InGaAl₂N₃P (Ima2)
functional: PET-OMat-S (machine-learned potential)
unit cell volume: 459.7 Å³
number of atoms in the cell: 32

Y₄RuCo (I422)
functional: HSE03
volume of the conventional unit cell: 287.1 Å³
number of formula units Z: 2
volume per atom: 23.93 Å³

Fe₆SiB₂ (Immm)
functional: DFT (r2SCAN)
volume of the conventional unit cell (Z = 4): 359.3 Å³
volume per atom: 9.980 Å³

zinc-blende HgSe (F4̄3m)
functional: SCAN
unit cell volume (Z = 4): 232.6 Å³

Ga₅AlAs₆ (Pm)
functional: DFT (PBEsol)
conventional cell volume (Z = 1): 273.0 Å³
volume per atom: 22.75 Å³

In₃Te₂S₂ (C2/m)
functional: r2SCAN+rVV10
unit-cell volume (Z = 2): 367.4 Å³
volume per atom: 26.24 Å³

C₈H₈N₂O₂ (C2/c)
functional: HSE06+D3(BJ)
volume of the conventional unit cell (Z = 4): 744.2 Å³
volume per atom: 9.303 Å³

MgBeB₄C₄ (Cm)
functional: r2SCAN+rVV10
volume of the conventional unit cell (Z = 2): 171.8 Å³

Rb7LiHf22Te48 (P1)
functional: r2SCAN+rVV10
unit cell volume (78 atoms): 2651 Å³

Pb₃HfSn₂O₉ (Cmmm)
functional: DFT (PBEsol)
unit cell volume (30 atoms): 410.1 Å³

Cs₂CdV₂O₆Cl₂ (Cm)
functional: DFT (r2SCAN)
unit cell volume: 550.7 Å³
number of atoms in the cell: 26

Sr₃EuSi₈ (R32)
functional: SevenNet-0 (machine-learned potential)
volume of the unit cell (hexagonal axes, 36 atoms): 832.6 Å³
volume per atom: 23.13 Å³

Ti₈CN₂ (C2/m)
functional: DFT (r2SCAN)
unit cell volume: 300.1 Å³
number of atoms in the cell: 22
volume per atom: 13.64 Å³

SrAg₄In₂ (I4/mmm)
functional: DFT (r2SCAN)
unit cell volume (Z = 2): 305.1 Å³

ThCo₃ (R3̄m)
functional: DFT (r2SCAN)
unit cell volume (hexagonal axes, Z = 9): 544.0 Å³

HgPdPt2S4 (P42/mmc)
functional: DFT (r2SCAN)
unit cell volume (Z = 2): 325.0 Å³
volume per atom: 20.31 Å³

HfSiGe₂O₈ (P1̄)
functional: DFT (PBE)
unit-cell volume: 120.3 Å³
number of atoms in the cell: 12

PbZrO₃ (R3̄c)
functional: DFT (r2SCAN)
cell volume (hexagonal axes, Z = 6): 425.4 Å³

CsKLiP (R3m)
functional: PET-OMat-S (machine-learned potential)
cell volume (hexagonal axes): 462.2 Å³
number of atoms in the cell: 12
volume per atom: 38.52 Å³

YCu₄Si₂ (I4/mmm)
functional: PET-OMat-S (machine-learned potential)
unit cell volume: 198.8 Å³
number of atoms in the cell: 14
volume per atom: 14.20 Å³

La₂AlIrO₆ (P2₁/c)
functional: DFT (r2SCAN)
unit cell volume (Z = 2): 236.4 Å³

Cs2RuF2I4 (I4/mmm)
functional: DFT (r2SCAN)
unit cell volume: 723.2 Å³
number of atoms in the cell: 18
volume per atom: 40.18 Å³

BaSrRu2O6 (Amm2)
functional: DFT (PBEsol)
cell volume V: 250.1 Å³
number of formula units Z: 2

KP₂ (Fd3̄m)
functional: DFT (PBEsol)
unit cell volume (24 atoms): 465.7 Å³